Computed values

Task: estimate the SevenNet-0 (machine-learned potential) result for AlO4P (I-4).
Answer: volume of the unit cell 194.7 Å³ and number of atoms in the cell 12

Task: estimate the GGA-PBEsol result for fcc Pt.
Answer: volume of the unit cell (4 atoms) 60.20 Å³

Q: What does r²SCAN give for β′-AgMg?
A: The unit cell volume (2 atoms) is 36.06 Å³.

Task: estimate the HSE06 result for LiAgAlGaS4 (I-4).
Answer: unit cell volume 332.4 Å³, number of atoms in the cell 16 and volume per atom 20.77 Å³

Task: estimate the r²SCAN result for F6Fr2InSc (Fm-3m).
Answer: volume of the conventional unit cell 829.6 Å³ and number of formula units Z 4

Q: What does HSE06 give for LuInSe2 (R-3m)?
A: The conventional cell volume (hexagonal axes) is 333.8 Å³, the number of formula units Z is 3 and the volume per atom is 27.82 Å³.

Q: What does r²SCAN+rVV10 give for Rb2ReBr5F (I4mm)?
A: The cell volume (18 atoms) is 545.6 Å³ and the volume per atom is 30.31 Å³.

Task: estimate the GGA-PBEsol result for NpP (Pm-3m).
Answer: unit cell volume 36.49 Å³, number of atoms in the cell 2 and volume per atom 18.25 Å³

Task: estimate the r²SCAN result for Pt3Se2 (R32).
Answer: cell volume (hexagonal axes, 15 atoms) 282.3 Å³

Task: estimate the GGA-PBEsol result for InRe (P6/mmm).
Answer: cell volume V (Z = 3) 120.6 Å³

Q: What does GGA-PBE give for ordered PtGe0.25Si0.75 (Pm)?
A: The conventional cell volume is 126.1 Å³ and the number of atoms in the cell is 8.

Q: What does HSE06 give for CGe2Pb2Si3 (C2)?
A: The unit-cell volume is 347.3 Å³, the number of formula units Z is 2 and the volume per atom is 21.70 Å³.

Task: estimate the PET-OMat-S (machine-learned potential) result for BC8 Sn.
Answer: unit cell volume (16 atoms) 526.6 Å³

Q: What does r²SCAN give for DyGa2Ni (Cmcm)?
A: The volume of the unit cell is 271.4 Å³, the number of formula units Z is 4 and the volume per atom is 16.96 Å³.

Q: What does GGA-PBEsol give for HfPb2 (Cmcm)?
A: The volume of the conventional unit cell is 292.4 Å³, the number of formula units Z is 4 and the volume per atom is 24.37 Å³.

Task: estimate the r²SCANh result for CuMg31N32NbTi7 (P1).
Answer: cell volume 853.9 Å³, number of atoms in the cell 72 and volume per atom 11.86 Å³

Task: estimate the r²SCAN result for FeZn4Zr5 (P4/mmm).
Answer: volume of the conventional unit cell 180.2 Å³, number of formula units Z 1 and volume per atom 18.02 Å³

Task: estimate the r²SCAN result for NbW6 (Fmmm).
Answer: unit cell volume 453.7 Å³, number of formula units Z 4 and volume per atom 16.20 Å³

Task: estimate the GFN1-xTB (tight binding) result for In4P2AsSb (Pmm2).
Answer: unit cell volume (8 atoms) 229.6 Å³ and volume per atom 28.70 Å³

Q: What does SevenNet-0 (machine-learned potential) give for HfO6Pb2Sn (Amm2)?
A: The conventional cell volume is 287.7 Å³, the number of atoms in the cell is 20 and the volume per atom is 14.38 Å³.

Q: What does GGA-PBEsol give for α-Ti?
A: The cell volume V is 33.47 Å³ and the number of atoms in the cell is 2.

Task: estimate the GGA-PBE result for CdMg4O5 (Immm).
Answer: unit cell volume 210.3 Å³ and number of formula units Z 2

Task: estimate the GGA-PBE result for Al5GaN6 (P31m).
Answer: volume of the conventional unit cell 129.9 Å³ and number of formula units Z 1

Task: estimate the LDA result for AsCLa3 (Pm-3m).
Answer: volume of the conventional unit cell 127.2 Å³ and number of atoms in the cell 5

Q: What does r²SCAN give for Ba2ThPuO6 (I4/m)?
A: The cell volume V is 350.2 Å³ and the number of formula units Z is 2.

Q: What does MS2 give for AsBaLi (P-6m2)?
A: The cell volume is 80.88 Å³ and the number of formula units Z is 1.

Q: What does PET-OMat-S (machine-learned potential) give for Ba2Mo3O8 (C2/m)?
A: The volume of the conventional unit cell (26 atoms) is 424.4 Å³ and the volume per atom is 16.32 Å³.

Q: What does r²SCAN+rVV10 give for B3CuI2LiN3 (P2)?
A: The cell volume (Z = 2) is 349.8 Å³.

Task: estimate the r²SCAN+rVV10 result for Bi4KSb4Ti6 (P6/mmm).
Answer: volume of the conventional unit cell (15 atoms) 388.5 Å³ and volume per atom 25.90 Å³

Q: What does r²SCAN+D3(BJ) give for CF4 phase II?
A: The unit cell volume (20 atoms) is 252.8 Å³.

Q: What does PET-OMat-S (machine-learned potential) give for WTiC2 (R-3m)?
A: The unit cell volume (hexagonal axes) is 123.9 Å³, the number of formula units Z is 3 and the volume per atom is 10.32 Å³.

Q: What does PET-MAD-S 1.6+D3(BJ) (machine-learned potential) give for ordered Hf0.5Ti0.5O2 (P2_1)?
A: The volume of the conventional unit cell (12 atoms) is 126.5 Å³.